Al8Mg3La3 (space group Immm) by r2SCAN meta-GGA → energy above hull 13 meV/atom, cohesive energy 3.64 eV/atom, states at Fermi level 0.41 per eV per atom, unenhanced Sommerfeld coefficient 13.6 mJ/(mol K²), density 3.72 g/cm³
InZnEr (space group P63/mmc) by r2SCAN meta-GGA → energy above hull 53 meV/atom, states at Fermi level 0.59 per eV per atom, unenhanced Sommerfeld coefficient 4.14 mJ/(mol K²), density 8.79 g/cm³
AlScCO (space group R-3m) by r2SCAN meta-GGA → isochoric heat capacity (50 K) 4.8 J/(mol K), isochoric heat capacity (100 K) 19.6 J/(mol K), isochoric heat capacity (200 K) 51.6 J/(mol K), isochoric heat capacity (298 K) 70.8 J/(mol K), isochoric heat capacity (600 K) 90.8 J/(mol K), isochoric heat capacity (1000 K) 96.4 J/(mol K)
melt-quenched amorphous CoB (atomic ratio Co:B = 77:23) by r2SCAN meta-GGA (remark: a learned potential made the glass) → vibrational entropy at 300 K 2.92 k_B per atom, zero-point energy 50.4 meV/atom
AlCo2Si2 (space group P-3m1), -3% biaxial (0001) strain at constant perpendicular cell length by PBEsol+DMFT → electronic heat capacity coefficient γ 3.435 mJ/(mol K²)
La2Co2Sn (space group C2/c) by r2SCAN meta-GGA → energy above hull 169 meV/atom, cohesive energy 4.40 eV/atom, states at Fermi level 0.64 per eV per atom, unenhanced Sommerfeld coefficient 7.60 mJ/(mol K²), density 7.42 g/cm³, formation energy with spin-orbit coupling -0.290 eV/atom
AuFeO (space group Cm) by r2SCAN meta-GGA → energy above hull 202 meV/atom, cohesive energy 4.40 eV/atom, states at Fermi level 0.50 per eV per atom, unenhanced Sommerfeld coefficient 3.54 mJ/(mol K²), density 10.54 g/cm³, formation energy with spin-orbit coupling -0.750 eV/atom
CoNiAs (space group Pnma) by PBEsol+DMFT → electronic heat capacity coefficient γ 2.853 mJ/(mol K²)
Au6Zn8Ga (space group R-3) by r2SCAN meta-GGA → energy above hull 7 meV/atom, cohesive energy 2.55 eV/atom, states at Fermi level 0.26 per eV per atom, unenhanced Sommerfeld coefficient 9.2 mJ/(mol K²), density 11.39 g/cm³, formation energy with spin-orbit coupling -0.222 eV/atom
YCuO3 (space group Pnma) by r2SCAN meta-GGA → isochoric heat capacity (50 K) 11.5 J/(mol K), isochoric heat capacity (100 K) 37.0 J/(mol K), isochoric heat capacity (200 K) 76.5 J/(mol K), isochoric heat capacity (298 K) 97.0 J/(mol K), isochoric heat capacity (600 K) 116.5 J/(mol K), isochoric heat capacity (1000 K) 121.5 J/(mol K)
FeVP2O8F2 (space group P-1) by r2SCAN+U → isochoric heat capacity (50 K) 28 J/(mol K), isochoric heat capacity (100 K) 88 J/(mol K), isochoric heat capacity (200 K) 181 J/(mol K), isochoric heat capacity (298 K) 235 J/(mol K), isochoric heat capacity (600 K) 305 J/(mol K), isochoric heat capacity (1000 K) 332 J/(mol K)
Rh2NiLa6 (space group P21/c) by r2SCAN meta-GGA → energy above hull 44 meV/atom, cohesive energy 4.79 eV/atom, states at Fermi level 1.05 per eV per atom, unenhanced Sommerfeld coefficient 22.32 mJ/(mol K²), density 6.75 g/cm³
Pt2ErSi2 (space group P4/nmm) by r2SCAN meta-GGA → vibrational entropy (50 K) 25.0 J/(mol K), vibrational entropy (100 K) 66.5 J/(mol K), vibrational entropy (200 K) 129.0 J/(mol K), vibrational entropy (298 K) 173.0 J/(mol K), vibrational entropy (600 K) 256.0 J/(mol K), vibrational entropy (1000 K) 318.5 J/(mol K)
K2C2O4·H2O (space group C2/c) by r2SCAN meta-GGA → vibrational entropy (50 K) 25 J/(mol K), vibrational entropy (100 K) 77 J/(mol K), vibrational entropy (200 K) 161 J/(mol K), vibrational entropy (298 K) 222 J/(mol K), vibrational entropy (600 K) 355 J/(mol K), vibrational entropy (1000 K) 472 J/(mol K)
Ba3Ti2S6 (space group I4/mmm) by PBEsol+DMFT → electronic heat capacity coefficient γ 28.51 mJ/(mol K²)
Au4BaAs2 (space group C2/m) by r2SCAN+rVV10 → energy above hull 130 meV/atom, cohesive energy 3.72 eV/atom, states at Fermi level 0.25 per eV per atom, unenhanced Sommerfeld coefficient 4.06 mJ/(mol K²), density 10.65 g/cm³, formation energy with spin-orbit coupling -0.347 eV/atom
Sc2Rh3Ga (space group P-3m1), (10-10) surface, 3.8 Å film by PBEsol+DMFT → electronic heat capacity coefficient γ 7.542 mJ/(mol K²)
SnLa4GeTe2 (space group P2/m) by r2SCAN+rVV10 → energy above hull 32 meV/atom, cohesive energy 5.13 eV/atom, states at Fermi level 0.12 per eV per atom, unenhanced Sommerfeld coefficient 2.32 mJ/(mol K²), density 6.16 g/cm³, formation energy with spin-orbit coupling -1.449 eV/atom
Co2RuLa (space group R3m), (11-20)-oriented surface, 6.2 Å thick film by PBEsol+DMFT → electronic heat capacity coefficient γ 95.32 mJ/(mol K²)
K2NiF4-type Ca2SiO4 (space group I4/mmm) by r2SCAN, harmonic, at constant volume → harmonic heat capacity at 298 K by r2SCAN 126.7 J/(mol K); vs lab value: Ca2SiO4 (γ, Pnma): heat capacity = 126.8 J/(mol K) (298.15 K)
β-FeLiPO4 by r2SCAN+U → isochoric heat capacity (50 K) 11.9 J/(mol K), isochoric heat capacity (100 K) 44.1 J/(mol K), isochoric heat capacity (200 K) 91.0 J/(mol K), isochoric heat capacity (298 K) 118.3 J/(mol K), isochoric heat capacity (600 K) 153.3 J/(mol K), isochoric heat capacity (1000 K) 165.9 J/(mol K)
glassy Hf–Y–O (25.5 at.% Hf, 9.4 at.% Y and 65.1 at.% O) by r2SCAN+rVV10 (remark: a learned potential made the glass) → vibrational entropy at 300 K 2.50 k_B per atom, zero-point energy 65.2 meV/atom
Ni2MnV (space group I4/mmm) by r2SCAN meta-GGA → energy above hull 29 meV/atom, cohesive energy 4.53 eV/atom, states at Fermi level 0.47 per eV per atom, unenhanced Sommerfeld coefficient 4.40 mJ/(mol K²), density 7.90 g/cm³
Au3NaCs4 (space group Pmm2) by r2SCAN meta-GGA → energy above hull 43 meV/atom, cohesive energy 2.01 eV/atom, states at Fermi level 0.26 per eV per atom, unenhanced Sommerfeld coefficient 4.88 mJ/(mol K²), density 5.27 g/cm³, formation energy with spin-orbit coupling -0.216 eV/atom